First-principles data

TaLi3S4 (P-43m, no. 215); r2SCAN+rVV10; unit cell volume: 216.0 Å³; number of formula units Z: 1
MoV (Cmmm, no. 65); LAK; unit cell volume: 60.28 Å³; number of formula units Z: 2
InSc2YN4 (P2/m, no. 10); LAK; conventional cell volume: 103.0 Å³; number of formula units Z: 1; volume per atom: 12.87 Å³
Cd3SeS2 (Cmc21, no. 36); r2SCAN+rVV10; unit cell volume: 626.6 Å³; number of atoms in the cell: 24
Tl3K3H4F2 (C2, no. 5); DFT-r2SCAN; volume of the unit cell: 518.3 Å³; number of atoms in the cell: 24
Sn2Al2Ca (P-3m1, no. 164); DFT-r2SCAN; unit cell volume (Z = 1): 131.4 Å³; volume per atom: 26.29 Å³
LaBaO (P4/nmm, no. 129); DFT-r2SCAN; volume of the unit cell: 240.9 Å³; number of atoms in the cell: 6
ZrO2 (Pbcn); DFT-PBEsol; cell volume: 146.8 Å³; number of formula units Z: 4
ordered Sn0.125Si0.875 (Cm, no. 8); GFN1-xTB (tight binding); unit cell volume: 367.1 Å³; number of atoms in the cell: 16; volume per atom: 22.94 Å³
Al3ZnCa2 (R-3m, no. 166); DFT-r2SCAN; volume of the conventional unit cell (hexagonal axes): 372.8 Å³; number of formula units Z: 3; volume per atom: 20.71 Å³
Ba3MgZn8 (P3m1); DFT-r2SCAN; volume of the unit cell (12 atoms): 282.7 Å³
InAg3 (I4/mmm); DFT-PBE; volume of the conventional unit cell: 151.9 Å³; number of formula units Z: 2
AlMoWTa (F-43m, no. 216); DFT (LDA); unit cell volume (Z = 4): 246.9 Å³
delafossite AlCuO2 (R-3m, no. 166); PBE0; unit-cell volume (hexagonal axes): 119.5 Å³; number of atoms in the cell: 12
TcTi (Pm-3m, no. 221); DFT-r2SCAN; volume of the unit cell: 29.52 Å³; number of atoms in the cell: 2
SnAu2MgCa (F222, no. 22); SG4; cell volume (20 atoms): 450.8 Å³
Rb2PtAs2 (Cmcm); DFT-HSE06; unit-cell volume (20 atoms): 628.2 Å³
Al2CuAgSe4 (I-42m, no. 121); DFT-r2SCAN; cell volume V: 368.6 Å³; number of formula units Z: 2
GaInO3 (C2/m, no. 12); PET-OMat-S (machine-learned potential); volume of the conventional unit cell (Z = 4): 241.5 Å³; volume per atom: 12.08 Å³
simple cubic Bi; DFT-r2SCAN; volume of the unit cell (1 atom): 34.34 Å³
CuLa3O5Cl (P4/nmm, no. 129); r2SCAN+rVV10; unit-cell volume: 314.2 Å³; number of formula units Z: 2; volume per atom: 15.71 Å³
AlW6Mo (R-3m, no. 166); MS1; cell volume (hexagonal axes, Z = 3): 372.8 Å³
Al5N4As (I-4, no. 82); DFT-r2SCAN; unit cell volume: 244.9 Å³; number of formula units Z: 2
CuPtMo2 (Pmm2, no. 25); DFT (LDA); unit cell volume (Z = 1): 55.98 Å³
AlGaAs2 (P3m1, no. 156); r2SCAN+SOC; volume of the unit cell: 273.8 Å³; number of formula units Z: 3
Hf3Mn2Co2 (C2/m); DFT-PBEsol; conventional cell volume: 222.0 Å³; number of formula units Z: 2
NiAs-type ScTe (P63/mmc, no. 194); DFT-r2SCAN; unit cell volume: 102.7 Å³; number of formula units Z: 2
Al4NPAs2 (Amm2, no. 38); HISS; volume of the conventional unit cell (Z = 2): 293.7 Å³
Al2CdSe4 (Cccm, no. 66); DFT-r2SCAN; cell volume V: 683.7 Å³; number of atoms in the cell: 28
cubic InN; rev-vdW-DF2; cell volume V (8 atoms): 129.5 Å³; volume per atom: 16.18 Å³
rock-salt SrSe (Fm-3m); DFT-r2SCAN; cell volume V (Z = 4): 247.1 Å³
NpEuO4 (R-3m, no. 166); r2SCAN+U; unit cell volume (hexagonal axes): 236.0 Å³; number of formula units Z: 3